DFT results

PBEsol+DMFT predicts that Sc2FeGa4Ge2 (I4/mmm, #139) has a Sommerfeld coefficient γ of 9.558 mJ/(mol K²). PBEsol+DMFT predicts that CoPt2Cu (Pmmm) has a Sommerfeld coefficient γ of 50.80 mJ/(mol K²). PBEsol+DMFT predicts that W2TiS2Se2Te2 (P3m1) has a Sommerfeld coefficient γ of 11.097 mJ/(mol K²). PBEsol+DMFT predicts that BaCo6As2 (P4/mmm, #123) (+2.4% equibiaxial strain in (001)) has a Sommerfeld coefficient γ of 159.12 mJ/(mol K²). PBEsol+DMFT gives the (100) surface plane of Co7Ge3 (C2/m, #12) (slab thickness = 12.0 Å) a Sommerfeld coefficient γ of 102.8 mJ/(mol K²). PBEsol+DMFT predicts that A15 Nb3Sn has a Sommerfeld coefficient γ of 22.672 mJ/(mol K²). In experiments on it, the Sommerfeld coefficient is 54.8 mJ/(mol K²) (A15). PBEsol+DMFT gives Cr2InB2 (Cmmm, #65) a Sommerfeld coefficient γ of 11.875 mJ/(mol K²). PBEsol+DMFT predicts that Ta3Mn (Cmmm) (on the lattice of W3Mn) has a Sommerfeld coefficient γ of 10.024 mJ/(mol K²). PBEsol+DMFT predicts that MoCo2 (P63/mmc, #194) has a Sommerfeld coefficient γ of 11.361 mJ/(mol K²). PBEsol+DMFT gives Mo (Im-3m, #229) (-0.8% equibiaxial strain in (110)) a Sommerfeld coefficient γ of 1.522 mJ/(mol K²). In experiments on unstrained Mo (Im-3m), the Sommerfeld coefficient is 1.84 mJ/(mol K²). PBEsol+DMFT predicts that MoN (P63/mmc, #194) (pressurized to 6 GPa) has a Sommerfeld coefficient γ of 1.870 mJ/(mol K²). PBEsol+DMFT predicts that the (010) surface plane of Pt6Ni5Si (Cmmm, #65) (slab thickness = 5.8 Å) has a Sommerfeld coefficient γ of 149.6 mJ/(mol K²). PBEsol+DMFT predicts that the (001) surface plane of Ba2NbO4 (I4/mmm, #139) (slab thickness = 19.8 Å) has a Sommerfeld coefficient γ of 12.068 mJ/(mol K²). PBEsol+DMFT gives Ni9ZnSi2 (P4/mmm, #123) a Sommerfeld coefficient γ of 49.34 mJ/(mol K²). PBEsol+DMFT predicts that YErPd2As2P2 (P4mm, #99) (1:1 superlattice) has a Sommerfeld coefficient γ of 14.192 mJ/(mol K²). PBEsol+DMFT predicts that VNi4S4 (I-42m, #121) (constrained to the HfNi4S4 lattice) has a Sommerfeld coefficient γ of 74.781 mJ/(mol K²). PBEsol+DMFT predicts that Ti4Ru (R-3m, #166) has a Sommerfeld coefficient γ of 13.830 mJ/(mol K²). PBEsol+DMFT gives LaScNiP2 (P63mc, #186) a Sommerfeld coefficient γ of 1.185 mJ/(mol K²). PBEsol+DMFT predicts that epsilon-TiO (+0.75% equibiaxial strain in (0001)) has a Sommerfeld coefficient γ of 0.572 mJ/(mol K²). PBEsol+DMFT predicts that TiNbO4 (Cmmm, #65) has a Sommerfeld coefficient γ of 9.138 mJ/(mol K²). PBEsol+DMFT gives Hg4RhNi (I4/mmm) a Sommerfeld coefficient γ of 6.612 mJ/(mol K²). PBEsol+DMFT predicts that AlPtNi12Cu2 (I4/mmm, #139) has a Sommerfeld coefficient γ of 167.5 mJ/(mol K²). PBEsol+DMFT predicts that Hf4RhZn (P4/mmm, #123) has a Sommerfeld coefficient γ of 8.712 mJ/(mol K²). PBEsol+DMFT gives Hf4Mo (C2/m, #12) a Sommerfeld coefficient γ of 12.815 mJ/(mol K²).